Calculated properties

* GeSiHI (P3m1, No. 156): r²SCAN volume of the unit cell (4 atoms) 100.6 Å³